orthorhombic TaNb3Ru2 (space group Cmmm) was studied in r2SCAN meta-GGA, where its states at the Fermi level equals 0.45 per eV per atom.
Rb3TlNp2Te6 (space group C2/m) was studied in r2SCAN+rVV10, where its states at the Fermi level equals 0.26 per eV per atom.
Within r2SCAN meta-GGA, tetragonal Ni9AlAs2 (space group P4/mmm) is found to have a states at the Fermi level of 0.46 per eV per atom.
Within r2SCAN meta-GGA, tetragonal Sr2Cu4GeSi3 (space group P-4m2) is found to have a states at the Fermi level of 0.37 per eV per atom.
Within r2SCAN meta-GGA, Co2Ni5Cu (space group Immm) is found to have a states at the Fermi level of 0.87 per eV per atom.
Within r2SCAN meta-GGA, tetragonal Mn3Pd12Cu (space group P4/mmm) is found to have a states at the Fermi level of 0.88 per eV per atom.
Within r2SCAN meta-GGA, orthorhombic Ca3IrN3 (space group Cmcm) is found to have a states at the Fermi level of 0.42 per eV per atom.
orthorhombic La2RhPt7Ge (space group Amm2) was studied in r2SCAN meta-GGA, where its states at the Fermi level equals 0.43 per eV per atom.
Within r2SCAN meta-GGA, monoclinic CaPtAs2 (space group P2/m) is found to have a states at the Fermi level of 0.099 per eV per atom.
tetragonal MgCu4ZnGa2 (space group P4/mmm) was studied in r2SCAN meta-GGA, where its states at the Fermi level equals 0.19 per eV per atom.
rhombohedral Sm2Mn2Fe15 (space group R-3m) was studied in r2SCAN meta-GGA, where its states at the Fermi level equals 0.80 per eV per atom.
monoclinic Hf4ZrMo (space group C2/m) was studied in r2SCAN meta-GGA, where its states at the Fermi level equals 1.09 per eV per atom.
monoclinic BiMnSnO6 (space group Pc) was studied in r2SCAN+U, where its states at the Fermi level equals 0.012 per eV per atom.
Mg2Ni (space group I4/mcm) was studied in r2SCAN meta-GGA, where its states at the Fermi level equals 0.32 per eV per atom.
Within r2SCAN+rVV10, orthorhombic La2FeC (space group Immm) is found to have a states at the Fermi level of 0.56 per eV per atom.
Y4CuS2 (space group Cmcm) was studied in r2SCAN meta-GGA, where its states at the Fermi level equals 0.47 per eV per atom.
Within r2SCAN meta-GGA, trigonal La9Sn3C2 (space group P-3m1) is found to have a states at the Fermi level of 0.76 per eV per atom.
La2Zn3In3 (space group Pmmm) was studied in r2SCAN meta-GGA, where its states at the Fermi level equals 0.51 per eV per atom.
Within r2SCAN meta-GGA, rhombohedral SrRhZn2 (space group R-3m) is found to have a states at the Fermi level of 0.42 per eV per atom.
rhombohedral Ce2Ir3Cu (space group R-3m) was studied in r2SCAN meta-GGA, where its states at the Fermi level equals 1.08 per eV per atom.
Within r2SCAN meta-GGA, tetragonal Au8Sb (space group I4/mmm) is found to have a states at the Fermi level of 0.30 per eV per atom.
Within r2SCAN meta-GGA, orthorhombic Nd2Rh3Ge5 (space group Ibam) is found to have a states at the Fermi level of 0.42 per eV per atom.
monoclinic NiZn (space group C2/m) was studied in r2SCAN meta-GGA, where its states at the Fermi level equals 0.47 per eV per atom.
monoclinic LaMgInBi3 (space group P21/m) was studied in r2SCAN+rVV10, where its states at the Fermi level equals 0.26 per eV per atom.
Within r2SCAN meta-GGA, TiMnB (space group P-62m) is found to have a states at the Fermi level of 0.37 per eV per atom.
Within r2SCAN meta-GGA, monoclinic Ag3ZnGa7 (space group C2/m) is found to have a states at the Fermi level of 0.31 per eV per atom.
AcRuSiH (space group P4/nmm) was studied in r2SCAN meta-GGA, where its states at the Fermi level equals 0.26 per eV per atom.
Within r2SCAN+rVV10, tetragonal Sr2Eu2SbAsO (space group I4mm) is found to have a states at the Fermi level of 0.075 per eV per atom.
Within r2SCAN meta-GGA, monoclinic Mg2Pt2Al3 (space group C2/m) is found to have a states at the Fermi level of 0.24 per eV per atom.
orthorhombic Ag2ScF6 (space group Pnnm) was studied in r2SCAN meta-GGA, where its states at the Fermi level equals 0.10 per eV per atom.
tetragonal Sr2Cu4Ge3Si (space group P-4m2) was studied in r2SCAN meta-GGA, where its states at the Fermi level equals 0.38 per eV per atom.
Within r2SCAN meta-GGA, tetragonal MgNi4As2 (space group P42/mnm) is found to have a states at the Fermi level of 0.50 per eV per atom.